DFT results

compound  symmetry  system  functional  remark  result
orthorhombic MgHfN2  Pnma  at T = 600 K  DFT (r2SCAN)  -  median group speed of heat-carrying modes in the direction of poorest heat conduction 2.4 km s⁻¹; median relaxation time of heat-carrying phonons along the lowest-κ direction 35 ps
tetragonal KInCl2  P4/mmm  -  hybrid DFT (HSE06)  -  calculated bandgap energy 2.21 eV
monoclinic SnO(SO4)  C2/c  -  DFT (r2SCAN)  -  effective mass of holes at 7° to the c-axis 2.9 m_e; hole effective mass at 7° from the a* axis 14 m_e
Zn2Sn2AsP3  C2  holes  r2SCAN with spin–orbit coupling  The undoped crystal's own electrons and holes change the coefficient by 10 μV/K or more up to 10¹⁸ per cm³ at 900 K, and the second set's often at heavier doping and lower temperature too. Those values hang on the gap, and on giving electrons and holes the same relaxation time. r2SCAN usually makes a gap too narrow. HSE06 gives these bands a gap of 1.37 eV  S (600 K, doping 1e+18 cm⁻³) 595 μV K⁻¹; S (600 K, doping 1e+19 cm⁻³) 399 μV K⁻¹; S (600 K, doping 1e+20 cm⁻³) 219 μV K⁻¹; S (600 K, doping 1e+21 cm⁻³) 81 μV K⁻¹